formula; symmetry; system; functional; remark; result
Y4GaPTe2; P2/m; -; r²SCAN+rVV10; -; "plasma frequency 2.16 eV; rms Fermi velocity 4.58 ×10⁵ m/s; resistivity times mean free path 50.7 ×10⁻¹⁶ Ω m²; lowest plasma frequency 1.89 eV; highest plasma frequency 2.35 eV; resistivity times mean free path along best axis 41.9 ×10⁻¹⁶ Ω m²"
LuPt2B; P6222; -; r2SCAN meta-GGA; metallic, and in good metals electrons carry most of the heat; "bulk over shear modulus 3.21; longitudinal sound speed 4.12 km/s; transverse sound speed 1.93 km/s; mean sound speed 2.18 km/s; Debye temperature 259 K; minimum lattice thermal conductivity 0.71 W/(m K)"
HfTa4Nb; P-3m1; -; r2SCAN meta-GGA; -; "colour CIELAB (L*) 71; colour CIELAB (a*) 22; colour CIELAB (b*) 4; colour CIELAB (C*) 22"
Ta6AgAu3; Amm2; -; EAM (force field); doubtful: it relaxed to a cell whose proportions differ from the given one's by over 8%; "transverse speed of sound in a polycrystal 1.653 km/s; elastic Debye temperature 210.7 K"
Zn3Cd3S5Se; P1; -; r2SCAN meta-GGA; -; volume 22.9 Å³/atom
ZnCN2; R-3m; -; rVV10; -; energy of formation -0.09 eV/atom
YIr2P2; P4/nmm; -; SevenNet-l3i5 (machine-learned potential); -; volume 16.3 Å³/atom
AgAlSnSe4; I-4; temperature: 300 K; r²SCAN+rVV10; -; "median free path (heat carriers) 60 nm; median speed (heat carriers) 1.6 km/s; median lifetime (heat carriers) 31 ps"
KNp3O9; P1; -; r²SCAN+U; -; "energy above hull 55 meV/atom; density 6.38 g/cm³"
Rh5AgZn6; Immm; (100) surface; r2SCAN meta-GGA; -; surface energy 1.75 J/m2
Ba3Pb2Cl10; R-3m; -; r²SCAN+rVV10; -; "rms displacement at 298 K (Ba, c) 0.121 Å; rms displacement at 298 K (Ba, perpendicular to c) 0.113 Å; rms displacement at 298 K (Pb, c) 0.136 Å; rms displacement at 298 K (Pb, perpendicular to c) 0.186 Å; rms displacement at 298 K (Cl, c) 0.132 Å; rms displacement at 298 K (Cl, perpendicular to c) 0.131 Å"
GeSi3O8; Cmmm; constrained to the SnSi3O8 lattice; DFT-LDA; -; calculated band gap 2.65 eV